Calculated properties

Co4CrGa3 in P4/mmm
functional: TASK
average DOS within approximately ±0.2 eV of the Fermi level: 0.487 states/eV per atom
degree of spin polarisation around E_F: 50.65 %
maximum site-projected spin moment: 2.158 μ_B

AgSnTe3 in C2/m
functional: r²SCAN+rVV10
density of states at the Fermi level with spin-orbit coupling: 0.15 per eV per atom

Ca2CuPd3 in R-3m, (10-11) surface
functional: r²SCAN+rVV10
work function Φ: 3.00 eV

Ti3MoB4 in Amm2
functional: r²SCAN
calculated density: 5.65 g/cm3
energy relative to the most stable decomposition products: 9 meV/atom
cohesion energy: 6.43 eV atom⁻¹
N(E_F): 0.45 per eV per atom

AlGaO5Ti in Amm2
functional: a learned potential, harmonic, on a structure that the potential relaxed and DFT didn't
lowest zone-center optical phonon frequency (MLIP, imaginary shown as negative): 132 cm⁻¹
highest Γ-point phonon frequency without LO-TO splitting (machine-learning potential): 894 cm⁻¹
phonon ω_min over cell-doubling q (ML potential, < 0 if imaginary): 73 cm⁻¹
imaginary soft-mode frequency from an ML potential (most negative value, 0 if none): 0 cm⁻¹
phonon ω_max (MLIP): 968 cm⁻¹
⟨ω_ph⟩ (ML potential): 429 cm⁻¹

Ag2F8InSr in P-1
functional: r²SCAN
stiffness coefficient c44: 20.4 GPa
stiffness coefficient c55: 32.4 GPa
stiffness coefficient c66: 16.2 GPa
stiffness coefficient c14: 1.5 GPa
stiffness coefficient c15: 1.1 GPa
stiffness coefficient c16: 4.2 GPa

CoP2U in P4/nmm, +3% uniaxial strain along [001]
functional: LDA+SOC
average DOS within approximately ±0.2 eV of the Fermi level: 1.834 states/eV per atom
maximum site-projected spin moment: 1.007 μ_B
magnitude of the largest atomic orbital magnetic moment: 1.329 μ_B

Cu2NiSc2 in I4/mmm
functional: MACE-MPA-0 (machine-learned potential)
V/N: 15.5 Å³/atom

AuBa2S in Pmmn
functional: r²SCAN+rVV10
electric field gradient V_zz at S: 0.36 ×10²¹ V/m²
quadrupole asymmetry parameter for sulfur: 0.75
unsigned quadrupole coupling constant (QCC) of S: 0.606 MHz
highest pure quadrupole resonance frequency of sulfur: 0.330 MHz

Al2BaGaZn in I4mm
functional: r²SCAN
E_form: -0.38 eV atom⁻¹

AuInNb2 in I4/mmm
functional: r²SCAN
average Bader volume per Nb atom: 16.2 Å3
average Bader volume per Au atom: 22.5 Å3
average Bader volume per In atom: 17.9 Å3

C2221 Y3TaO7(010) on Fm-3m MnS(100)
functional: r²SCAN+rVV10
W_sep: 0.84 J/m^2
shortest interatomic distance across the interface: 1.90 Å
interfacial dipole: 0.14 eV